* Ru2Co2Ni in P2/m: CHGNet 0.3.0 (machine-learned potential) unit-cell volume 123.4 Å³, number of atoms in the cell 10
* KSrNbBiO6 in F-43m: r²SCAN unit cell volume 581.9 Å³, number of formula units Z 4, volume per atom 14.55 Å³
* VReSi4 in P6422: r²SCAN volume of the unit cell 227.0 Å³, number of formula units Z 3
* Sc8Mo in I4/mmm: r²SCAN cell volume (Z = 2) 418.1 Å³, volume per atom 23.23 Å³
* HfZrN2 in P4/mmm: MS2 unit-cell volume 46.62 Å³, number of formula units Z 1
* Zn2SiO4 in I-42d: SevenNet-l3i5 (machine-learned potential) unit cell volume 330.7 Å³, number of formula units Z 4
* SrIrVO6 in C2: r²SCAN unit cell volume 478.1 Å³, number of formula units Z 4
* GaAlSb2 in P-4m2: LDA volume of the conventional unit cell 113.6 Å³, number of atoms in the cell 4